Computed values

According to r2SCAN, Ti2NH (P3m1, #156) has an elastic shear modulus of 117 GPa and a Young's modulus E of 294 GPa.
At the r2SCAN+rVV10 level, Sn3BiS6 (P2_1/m, #11) shows an elastic shear modulus of 16.3 GPa, a Young's modulus E of 42.2 GPa, a Poisson ratio of 0.30, a mass density of 5.14 g/cc, a bulk modulus B of 31.5 GPa and a universal elastic anisotropy index of 3.0.
According to r2SCAN, Zr4InS8 (F-43m, #216) has an elastic shear modulus of 23.0 GPa, a Young's modulus E of 59.8 GPa, a Poisson ratio of 0.30, a mass density of 4.06 g/cc, a bulk modulus B of 50.3 GPa and a universal elastic anisotropy index of 0.02.
According to r2SCAN, Ir5Mn (Cmmm, #65) has an elastic shear modulus of 194 GPa, a Young's modulus E of 481 GPa, a Poisson ratio of 0.24, a mass density of 20 g/cc, a bulk modulus B of 307 GPa and a universal elastic anisotropy index of 0.24.